- BeMnAl2O6 (P-1): r2SCAN+U, quasi-harmonic to first order, at constant pressure, with the electrons' part, if any isobaric heat capacity Cp at 300 K from r2SCAN with a Hubbard U correction 158 J/(mol K)
- AlCrB2O6 (No. 148): r2SCAN+U, quasi-harmonic to first order, at constant pressure isobaric heat capacity Cp at 300 K from r2SCAN with a Hubbard U correction 144 J/(mol K)
- Li2MnCl4 (Fd-3m): r2SCAN+U, quasi-harmonic to first order, at constant pressure isobaric heat capacity Cp at 300 K from r2SCAN with a Hubbard U correction 170.1 J/(mol K)
- CsCrC2O6 (No. 148): r2SCAN+U, quasi-harmonic to first order, at constant pressure, with the electrons' part, if any isobaric heat capacity Cp at 300 K from r2SCAN with a Hubbard U correction 157 J/(mol K)
- FeAl3O6 (R3): r2SCAN+U, quasi-harmonic to first order, at constant pressure isobaric heat capacity Cp at 300 K from r2SCAN with a Hubbard U correction 170 J/(mol K)
- MnSrCl4 (No. 88): r2SCAN+U, quasi-harmonic to first order, at constant pressure isobaric heat capacity Cp at 300 K from r2SCAN with a Hubbard U correction 144.6 J/(mol K)